At the HSE level, AlCuO2 (space group I-42d) shows a conventional cell volume (Z = 4) of 176.7 Å³. According to r²SCAN, InPtLi2 (space group P4/nmm) has a conventional cell volume (Z = 2) of 129.5 Å³.